First-principles data

## BaNiF6(11-20) [R-3m] with a C(0001) [P6_3/mmc] overlayer
r2SCAN+rVV10 with HSE06 band edges results
remark: this method failed a lab check: a barrier's change between two metals on one substrate
n-type Schottky barrier: 0.531 eV
p-type Schottky barrier: 3.45 eV

## TiSi2 on N-terminated diamond(001)
r2SCAN with HSE06 band edges results
remark: this method failed its lab check
n-type Schottky barrier: 3.12 eV
p-type Schottky barrier: 2.18 eV

## Pm-3m SmRh(100) on C2/m Y2Si2O7(110)
r2SCAN+rVV10 with HSE06 band edges results
remark: this method failed a lab check: a barrier's change between two metals on one substrate; 4f levels left out
n-type Schottky barrier: 2.36 eV
p-type Schottky barrier: 4.26 eV

## InGaZnO4(11-20) [R3m] with a V3B2(100) [P4/mbm] overlayer
r2SCAN+rVV10 with HSE06 band edges results
remark: this method failed a lab check: a barrier's change between two metals on one substrate
n-type Schottky barrier: -0.03 eV
p-type Schottky barrier: 3.02 eV

## SiGe(110)/BaSi interface
r2SCAN with HSE06 band edges results
n-type Schottky barrier: 0.685 eV
p-type Schottky barrier: 0.349 eV

## AgTaF6(001) [P4_2/mcm] with a TiGe2(111) [Fddd] overlayer
r2SCAN+rVV10 with HSE06 band edges results
remark: this method failed a lab check: a barrier's change between two metals on one substrate
n-type Schottky barrier: 2.35 eV
p-type Schottky barrier: 2.85 eV

## BaMoO4(001) [I4_1/a] with an Ag(100) [Fm-3m] overlayer
r2SCAN+rVV10 with HSE06 band edges results
remark: this method failed a lab check: a barrier's change between two metals on one substrate
n-type Schottky barrier: 1.10 eV
p-type Schottky barrier: 4.42 eV

## AuIn2(111)/single-layer h-BN
r2SCAN+rVV10 with HSE06 band edges results
n-type Schottky barrier: 2.675 eV
p-type Schottky barrier: 2.946 eV

## Ti3Au on diamond(111)
r2SCAN with HSE06 band edges results
remark: this method failed its lab check
n-type Schottky barrier: 3.88 eV
p-type Schottky barrier: 1.42 eV

## RuAl(110)/single-layer Sb2Te3
r2SCAN+rVV10 with HSE06 band edges results
remark: the sheet didn't stay whole; this method failed a lab check: a barrier's change between two contacts, against spectra
n-type Schottky barrier: -0.132 eV
p-type Schottky barrier: 0.866 eV

## O-terminated diamond(100)/ZrRh3 interface
r2SCAN with HSE06 band edges results
remark: this method failed its lab check
n-type Schottky barrier: 3.44 eV
p-type Schottky barrier: 1.85 eV

## CeO2(111) [Fm-3m] with a Cu(111) [Fm-3m] overlayer
r2SCAN+rVV10 with HSE06 band edges results
remark: this method failed a lab check: a barrier's change between two metals on one substrate
n-type Schottky barrier: 0.76 eV
p-type Schottky barrier: 2.71 eV

## Ge(100)/ErAs interface
r2SCAN with HSE06 band edges results
remark: this method failed its lab check; 4f levels left out
n-type Schottky barrier: -0.06 eV
p-type Schottky barrier: 0.71 eV

## Ta2Se/single-layer TiS3
r2SCAN+rVV10 with HSE06 band edges results
remark: this method failed a lab check: a barrier's change between two contacts, against spectra
n-type Schottky barrier: 0.235 eV
p-type Schottky barrier: 0.880 eV

## AlPO4(0001) [P3_121] with a Ti(0001) [P6_3/mmc] overlayer
r2SCAN+rVV10 with HSE06 band edges results
remark: this method failed a lab check: a barrier's change between two metals on one substrate
n-type Schottky barrier: 2.37 eV
p-type Schottky barrier: 5.47 eV

## Si(110)/Sr5Si3 interface
r2SCAN with HSE06 band edges results
n-type Schottky barrier: 0.453 eV
p-type Schottky barrier: 0.666 eV

## CuZn(110) coating on LaAlO3(11−20)
r2SCAN+rVV10 with HSE06 band edges results
n-type Schottky barrier: 1.61 eV

## Si(111) [Fd-3m] with a Sb2Te(0001) [P-3m1] overlayer
r2SCAN+rVV10 with HSE06 band edges results
remark: this method failed a lab check: a barrier's change between two metals on one substrate
n-type Schottky barrier: 0.63 eV
p-type Schottky barrier: 0.48 eV

## AlGaAs2(001)/Hf4CuSi4 interface
r2SCAN with HSE06 band edges results
remark: this method failed its lab check
n-type Schottky barrier: 0.80 eV
p-type Schottky barrier: 0.94 eV

## HfH2 on c-BN(110)
r2SCAN with HSE06 band edges results
remark: this method failed its lab check
n-type Schottky barrier: 3.33 eV
p-type Schottky barrier: 2.45 eV

## Sb2S3(100) [Pnma] with an In(001) [I4/mmm] overlayer
r2SCAN+rVV10 with HSE06 band edges results
remark: this method failed a lab check: a barrier's change between two metals on one substrate
n-type Schottky barrier: 0.219 eV
p-type Schottky barrier: 1.57 eV

## SrZnO2(001) [Pnma] with an Ag(111) [Fm-3m] overlayer
r2SCAN+rVV10 with HSE06 band edges results
remark: this method failed a lab check: a barrier's change between two metals on one substrate
n-type Schottky barrier: 0.97 eV
p-type Schottky barrier: 2.89 eV

## Ta(110) on Mg2SiO4(100) (olivine structure)
r2SCAN+rVV10 with HSE06 band edges results
n-type Schottky barrier: 2.55 eV

## SiGe(110)/Ni interface
r2SCAN with HSE06 band edges results
n-type Schottky barrier: 0.64 eV
p-type Schottky barrier: 0.40 eV